{"formula": "ZnIn2Te4", "sg": "I-4", "xc": "G0W0@r2SCAN (with r2SCAN's spin-orbit coupling added)", "lowest direct bandgap relative to the fundamental bandgap (one-shot GW with spin-orbit interaction) [eV]": 0.00}